DFT results

Al5P4Sb [I-4], (001)-plane biaxial strain: -4.5% / r²SCAN / lowest optical phonon at the zone centre (negative if imaginary): 121.1 cm⁻¹ / mean lattice thermal conductivity at 300 K: 30.85 W/(m K) / lattice thermal conductivity across the c axis at 300 K: 30.64 W/(m K) / lattice thermal conductivity along the c axis at 300 K: 31.29 W/(m K) / mean lattice thermal conductivity at 300 K with a single isotope of each element: 31.18 W/(m K)
TiSi4C5 [I-4], (001)-plane biaxial strain: +1.2% / r²SCAN / lowest optical phonon at the zone centre (negative if imaginary): 297.1 cm⁻¹ / mean electronic relative permittivity: 8.853 / long-wavelength refractive index (mean over directions): 2.975 / birefringence (extraordinary less ordinary index): -0.021
Ni3Pt4Co2 [C2/m] / PBEsol / lowest optical phonon at the zone centre (negative if imaginary): 65.40 cm⁻¹
NaAlSi [P63/mmc] / PET-OMat-S+D3(BJ) (machine-learned potential) / lowest optical phonon at the zone centre (negative if imaginary): 74.69 cm⁻¹
famatinite-type Cu3AsSe4, [110]–[001] shear strain: +3% / PET-MAD-S 1.6 (machine-learned potential) / lowest optical phonon at the zone centre (negative if imaginary): 62.15 cm⁻¹
spinel Ga2ZnO4 / PBEsol / lowest optical phonon at the zone centre (negative if imaginary): 127.4 cm⁻¹ / mean lattice thermal conductivity at 300 K: 22.68 W/(m K) / mean lattice thermal conductivity at 300 K with a single isotope of each element: 23.03 W/(m K); vs expt.: thermal conductivity 22.1 W/(m K) (spinel, single crystal, 298 K)
Zr6PtAl2 [P-62m] / r²SCAN / lowest optical phonon at the zone centre (negative if imaginary): 92.41 cm⁻¹
Mo3W3Ag2O16 [C2] / SevenNet-l3i5 (machine-learned potential) / lowest optical phonon at the zone centre (negative if imaginary): 28.20 cm⁻¹
CuRuW2 [P4/mmm] / PET-OMat-S (machine-learned potential) / lowest optical phonon at the zone centre (negative if imaginary): 108.1 cm⁻¹
Ni2Zr2Ca [I4/mmm], cell parameters taken from CaZr2Ir2 / r²SCAN / lowest optical phonon at the zone centre (negative if imaginary): 95.31 cm⁻¹
Ge2Si3C3 [P3m1], +4.5% shear strain between [11-20] and [1-100] / PET-OMAD-S (machine-learned potential) / lowest optical phonon at the zone centre (negative if imaginary): 95.09 cm⁻¹
PbAl4Co5 [P4/mmm] / PBEsol / lowest optical phonon at the zone centre (negative if imaginary): 45.69 cm⁻¹
orthorhombic PtGe, (001)-plane biaxial strain: -1.5% / r²SCAN / lowest optical phonon at the zone centre (negative if imaginary): 47.83 cm⁻¹
Al3CuTi2 [R-3m], ε_biax = +2.25% in the (11-20) plane, all other strains zero / EAM (force field) (remark: doubtful: it relaxed to a cell whose proportions differ from the given one's by over 8%) / lowest optical phonon at the zone centre (negative if imaginary): -56.90 cm⁻¹
Ga2CuCo [I-4m2] / HSE06 / lowest optical phonon at the zone centre (negative if imaginary): 107.6 cm⁻¹
TlMgYCl6 [P312] / vdW-DF2 / lowest optical phonon at the zone centre (negative if imaginary): 33.09 cm⁻¹
Ba2GeSe4 [P2_1/m] / r²SCAN / lowest optical phonon at the zone centre (negative if imaginary): 25.11 cm⁻¹
GeSb2Te4 [R3m], (0001)-plane biaxial strain: -1% / r2SCAN+rVV10 / lowest optical phonon at the zone centre (negative if imaginary): 35.81 cm⁻¹
Ti2ZrScP2 [I4mm] / PET-MAD-S 1.6 (machine-learned potential) / lowest optical phonon at the zone centre (negative if imaginary): 160.9 cm⁻¹
Al2In2NP3 [Pmm2] / HSE06 / lowest optical phonon at the zone centre (negative if imaginary): 71.17 cm⁻¹
In5P3Sb2 [Imm2] / PBEsol / lowest optical phonon at the zone centre (negative if imaginary): 32.97 cm⁻¹ / mean lattice thermal conductivity at 300 K: 9.601 W/(m K) / mean lattice thermal conductivity at 300 K with a single isotope of each element: 9.627 W/(m K)
Ag3Nb [P4/nmm] / PBEsol / lowest optical phonon at the zone centre (negative if imaginary): 63.19 cm⁻¹
CuAcSeO6 [P312], cell parameters taken from AcCuTeO6 / SevenNet-l3i5+D3(BJ) (machine-learned potential) / lowest optical phonon at the zone centre (negative if imaginary): 88.51 cm⁻¹
Cu4Tl2KRbTe4 [C2/m] / r²SCAN / lowest optical phonon at the zone centre (negative if imaginary): 31.56 cm⁻¹
Cd2BeTe3 [P3m1] / r²SCAN / lowest optical phonon at the zone centre (negative if imaginary): 20.83 cm⁻¹ / mean electronic relative permittivity: 7.332 / long-wavelength refractive index (mean over directions): 2.708
Mg2GaGe [R3m] / PBEsol / lowest optical phonon at the zone centre (negative if imaginary): 95.37 cm⁻¹
In2O3 [C2/m] / r²SCAN / lowest optical phonon at the zone centre (negative if imaginary): 46.05 cm⁻¹ / mean electronic relative permittivity: 4.490 / long-wavelength refractive index (mean over directions): 2.119; vs expt.: In2O3 (Ia-3): electronic permittivity 4.5, refractive index 2.05 (298 K, at photon energy near the band gap)
Mg2Ti4CN [P-3m1] / HSE06 / lowest optical phonon at the zone centre (negative if imaginary): 60.72 cm⁻¹
spinel MgSc2Se4 [Fd-3m] / MACE-MPA-0 (machine-learned potential) / lowest optical phonon at the zone centre (negative if imaginary): 60.01 cm⁻¹
Mn2FeIn [F-43m], on the lattice of Mn2FeAl / r²SCAN / lowest optical phonon at the zone centre (negative if imaginary): 174.1 cm⁻¹
HfZrSe2Te2 [Cm], +1.5% biaxial strain in the (100) plane / r2SCAN+D3(BJ) / lowest optical phonon at the zone centre (negative if imaginary): 60.49 cm⁻¹
Al3Ag [Pmmm] / EAM (force field) / lowest optical phonon at the zone centre (negative if imaginary): 90.66 cm⁻¹